Within DFT-PBEsol, rhombohedral C5Ti8 (space group R-3m) is found to have a volume of 12 Å³/atom.
crystalline W3TaC4 in contact with hafnium oxide was studied in r2SCAN with HSE06 band edges (remark: a learned potential made the glass; doubtful), where its hole barrier equals 3.902 eV.
monoclinic F8InPt2 (space group C2/m) was studied in DFT-HSE06, where its calculated band gap equals 0.0 eV.
Fm-3m Ag(111) on P63/mmc BN(0001) was studied in r2SCAN+rVV10, where its shortest distance across equals 3.36 Å and its interface dipole equals 0.904 eV.